Within r2SCAN+U, ordered inverse spinel Mg2MnO4 is found to have a root-mean-square displacement of Mg along one axis at 0 K of 0.048 angstrom, a root-mean-square displacement of Mn along one axis at 0 K of 0.034 angstrom and a root-mean-square displacement of O along one axis at 0 K of 0.051 angstrom.

CoAlCr4S8 (F-43m) was studied in r2SCAN, where its elastic stiffness C11 equals 142 GPa, its elastic stiffness C12 equals 73.7 GPa and its elastic stiffness C44 equals 51.1 GPa.

Within r2SCAN+rVV10, Cs2HgBr4 (P21/c) is found to have a ΔEf of -1.44 eV/atom.

Within PBEsol, Sr3SeTe2 (Immm, #71) (remark: doubtful) is found to have a CBM effective mass of 0.36 mₑ.

Within r2SCAN, Sc2PdPt2Zn (Ibam, #72) is found to have a D(EF) of 0.46 per eV per atom.

Within r2SCAN with HSE06 band edges, Cu at an interstitial site (Cu_i) in lunar caustic (AgNO3) (R3c, #161) (in equilibrium with the host's decomposition products) (remark: further charges may be stable) is found to have a charge-state +1 formation energy (EF at the VB maximum) of 1.05 eV.

LiEu3O4 (Pnma) was studied in r2SCAN, where its elastic stiffness C11 equals 189 GPa, its elastic stiffness C12 equals 64.0 GPa, its elastic stiffness C13 equals 64.0 GPa, its elastic stiffness C22 equals 198 GPa, its elastic stiffness C23 equals 44.6 GPa and its elastic stiffness C33 equals 167 GPa.

NbAuZnGa (Pmmm, #47) was studied in r2SCAN, where its ε1 at 633 nm equals 6.1 and its ε2 at 633 nm equals 15.

Within HSE06, Nb2Se5 (C2/c, #15) is found to have a ΔEf of -0.60 eV/atom.

Within r2SCAN, CoRhIrPt (P4mm, #99) is found to have an elastic stiffness C11 of 527 GPa, an elastic stiffness C12 of 116 GPa, an elastic stiffness C13 of 196 GPa, an elastic stiffness C33 of 370 GPa, an elastic stiffness C44 of 162 GPa and an elastic stiffness C66 of 97.9 GPa.

Within r2SCAN+rVV10, HfO2(111) [Fm-3m] with a MgV2O6(201) [C2/m] overlayer is found to have an ideal work of separation (W_sep) of 1.04 J/m², a shortest interatomic distance across the interface of 1.97 angstrom and an interfacial dipole energy of 0.775 eV.

Within r2SCAN+U shifted to the HSE06 gap, CaCrP2O7 (P21/c, #14) is found to have a n(0) of 1.65, a clamped-ion dielectric permittivity ε(∞) of 2.72, an index of refraction n for 589 nm light of 1.66, a static electronic birefringence of 0.019, a birefringence at 589 nm of 0.020 and an Abbe number of 71.

MgHfAu6 (C2/m, #12) was studied in r2SCAN, where its ΔEf equals -0.43 eV/atom.

Within r2SCAN+rVV10, Ba3Ag2Te4 (C2/m, #12) is found to have an elastic stiffness C44 of 14.5 GPa, an elastic stiffness C55 of 20.9 GPa, an elastic stiffness C66 of 18.7 GPa, an elastic stiffness C15 of -2.4 GPa, an elastic stiffness C25 of 1.6 GPa and an elastic stiffness C35 of -4.4 GPa.

Electrons in Cu2ZnSiSe2S2 (C2) was studied in HSE06 + SOC, where its peak τ-scaled power factor σS²/τ at 300 K under the constraint abs(S) ≥ 100 μV K⁻¹ equals 1.8 ×10¹⁰ W/(m K² s) and its peak τ-scaled power factor σS²/τ at 600 K under the constraint abs(S) ≥ 100 μV K⁻¹ equals 5.8 ×10¹⁰ W/(m K² s).

Within r2SCAN+U, CuNiPtO4 (Imma, #74) is found to have a magnitude of the Cu spin magnetic moment with spin-orbit coupling of 0.59 Bohr magnetons and a magnitude of the Ni spin magnetic moment with spin-orbit coupling of 1.63 Bohr magnetons.